Calculated properties

Formula, Space group, System, Theory, Remark, Result
Cr₂Nb₂Ti₃, C2/m, -, MACE-MPA-0 (machine-learned potential), -, atomic volume 15.8 Å³/atom
tetragonal strontium titanium trioxide, -, Al_Ti, DFT-HSE06, "sensitive to the host's soft mode; the perfect host can distort, which the reference lacks; shallow levels aren't counted", q_max (most positive stable charge) 1 e; most negative thermodynamically stable charge state -1 e
Bi2Ru2O7, Fd-3m, -, DFT-r2SCAN, -, "average sound velocity vm 3.50 km/s; highest acoustic velocity v_max over all propagation directions 5.92 km/s; speed of the slowest acoustic mode in its slowest direction 3.04 km/s; polycrystalline acoustic impedance 51.8 MRayl; κ_min (Cahill, 300 K) 1.08 W m⁻¹ K⁻¹"
S₂Se₃SnY₆, C2/m, -, DFT-HSE06, -, calculated energy band gap 0.00 eV
HgNa₄P₂, R3̄m, at 300 K, r²SCAN+rVV10, -, lattice thermal conductivity κL in the a direction 2.6 W m⁻¹ K⁻¹; b-axis lattice thermal conductivity 2.6 W m⁻¹ K⁻¹; lattice thermal conductivity along [001] 2.2 W m⁻¹ K⁻¹
As₆Ca₈Sr, R3̄, -, r²SCAN+rVV10 and r²SCAN, -, hole Fröhlich coupling constant 1.57; hole-polaron binding energy Eb 43 meV; effective mass of the hole polaron 0.94 m_e; mean polar LO phonon energy 27 meV
AuPS2, Cm, -, r²SCAN+rVV10, -, nearest-neighbour bond length d(P–S) 1.94 Å; nearest-neighbour bond length d(Au–P) 2.37 Å
Na₂Si₃O₇·H₂O, P2₁/c, -, DFT-HSE06, -, calculated energy band gap 6.42 eV